Computed values

Ca₃RhO₆ (#148) | r2SCAN | average Bader volume of Ca: 12.0 Å^3 | average Bader volume of Rh: 9.7 Å^3 | average Bader volume of O: 15.2 Å^3
Na3Mg2TcO6 (C2/m) | r2SCAN | volume magnetization μ0M: 0.18 T
amorphous Co54Zr20Fe19B7 | r2SCAN (remark: a learned potential made the glass; this method failed its lab check) | vibrational thermal conductivity at room temperature: 0.76 W/m·K
monoclinic TmNbO₄ | r2SCAN | conduction-band Fröhlich electron–phonon coupling constant: 3.75 | polaron binding energy E_pol (electron): 270 meV | hole Fröhlich coupling constant: 3.91 | stabilisation energy of the hole polaron: 283 meV | mean longitudinal optical phonon energy: 68 meV